Crystal & Theory & Remark & Result \\
\hline
crystalline V₃MoN₄ on top of a-HfO₂, with 4.5 interfacial O atoms per nm² & r2SCAN & a learned potential made the glass & workfunction of the detached gate metal 5.927 eV \\
crystalline Nb₃MoC₄ on top of a-HfO₂ & r2SCAN & a learned potential made the glass & workfunction of the detached gate metal 3.780 eV; ideal work of separation with unrelaxed surfaces 1.448 J/m^2 \\
crystalline Nb3ScC4 on amorphous HfO2 & r2SCAN & a learned potential made the glass & workfunction of the detached gate metal 3.534 eV; ideal work of separation with unrelaxed surfaces 1.556 J/m^2 \\
crystalline Nb₃TaN₄ on top of a-Al₂O₃, with 4.5 interfacial O atoms per nm² & r2SCAN & a learned potential made the glass & workfunction of the detached gate metal 5.953 eV \\
crystalline Y on amorphous Al2O3 & r2SCAN & a learned potential made the glass & workfunction of the detached gate metal 3.194 eV; ideal work of separation with unrelaxed surfaces 4.246 J/m^2 \\